Calculated properties

* MgCoP4O12 (C2/c, monoclinic): r2SCAN+U elastic constant C46 -4.9 GPa
* Ti4Ru3Pt (Pmmm, orthorhombic): r2SCAN meta-GGA elastic constant C44 61.4 GPa, elastic constant C55 87.1 GPa, elastic constant C66 85.7 GPa
* Co3(AsO4)2 (P2_1/c, monoclinic): r2SCAN+U elastic constant C11 195 GPa, elastic constant C12 84.6 GPa, elastic constant C13 83.0 GPa, elastic constant C22 221 GPa, elastic constant C23 88.1 GPa, elastic constant C33 190 GPa
* Ni5SiS2 (I4/mmm, tetragonal): r2SCAN+rVV10 elastic constant C11 208 GPa, elastic constant C12 52.9 GPa, elastic constant C13 30.4 GPa, elastic constant C33 71.1 GPa, elastic constant C44 29.3 GPa, elastic constant C66 98.2 GPa
* Ba4OF6 (P6_3mc, hexagonal): r2SCAN meta-GGA elastic constant C11 67.3 GPa, elastic constant C12 59.1 GPa, elastic constant C13 30.8 GPa, elastic constant C33 48.5 GPa, elastic constant C44 13.0 GPa
* SmCo4B (P6/mmm): r2SCAN meta-GGA elastic constant C11 251 GPa, elastic constant C12 116 GPa, elastic constant C13 105 GPa, elastic constant C33 304 GPa, elastic constant C44 73.8 GPa
* InSbS (Cm): r2SCAN+rVV10 elastic constant C44 24.7 GPa, elastic constant C55 18.9 GPa, elastic constant C66 22.6 GPa, elastic constant C15 7.5 GPa, elastic constant C25 8.6 GPa, elastic constant C35 -0.9 GPa
* Ba2SrGa (P4/mmm, tetragonal): r2SCAN meta-GGA elastic constant C11 34.3 GPa, elastic constant C12 7.0 GPa, elastic constant C13 9.2 GPa, elastic constant C33 20.3 GPa, elastic constant C44 9.9 GPa, elastic constant C66 11.1 GPa
* Y8C5 (C2/m, monoclinic): r2SCAN meta-GGA elastic constant C46 1.9 GPa
* La2YC6 (C2/m, monoclinic): r2SCAN meta-GGA elastic constant C46 22.8 GPa
* Zn7Al2 (P-31m, trigonal): r2SCAN meta-GGA elastic constant C11 118 GPa, elastic constant C12 65.1 GPa, elastic constant C13 79.9 GPa, elastic constant C33 114 GPa, elastic constant C44 47.3 GPa, elastic constant C15 -16.9 GPa
* Tl3Ba2PaS6 (C2/m): r2SCAN+rVV10 elastic constant C44 17.5 GPa, elastic constant C55 22.5 GPa, elastic constant C66 18.0 GPa, elastic constant C15 -6.3 GPa, elastic constant C25 7.0 GPa, elastic constant C35 1.0 GPa
* Mg2MnNbN4 (P2/m, monoclinic): r2SCAN meta-GGA elastic constant C46 -79.8 GPa
* SrLaAlS4 (P2_1/m, monoclinic): r2SCAN meta-GGA (remark: elastically unstable) elastic constant C44 16.1 GPa, elastic constant C55 34.3 GPa, elastic constant C66 -6.5 GPa, elastic constant C15 -16.7 GPa, elastic constant C25 0.4 GPa, elastic constant C35 -1.3 GPa
* EuP6N12H4 (Fmm2): r2SCAN meta-GGA elastic constant C44 49.1 GPa, elastic constant C55 91.2 GPa, elastic constant C66 52.0 GPa
* Mg2PtGa8 (P4/mmm, tetragonal): r2SCAN meta-GGA elastic constant C11 96.8 GPa, elastic constant C12 43.4 GPa, elastic constant C13 65.8 GPa, elastic constant C33 87.1 GPa, elastic constant C44 18.2 GPa, elastic constant C66 3.9 GPa